## Ni3N (space group P6322)
r²SCAN results
mean on site force constant (Ni): 159 N/m
mean on site force constant (N): 255 N/m